Li2NiSb2Zn (space group No. 122), (101) facet; RPBE; adsorption energy of H by RPBE -0.40 eV